Computed values

1. rhombohedral barium calcium tantalum oxide Ba2CaTa2O8 in R-3m, no. 166: HSE06 (remark: doubtful: it includes the strain energy of another functional's geometry) Ba3Ta2O8–Ca3Ta2O8 mixing energy (R-3m endmembers as reference) 48.35 meV per atom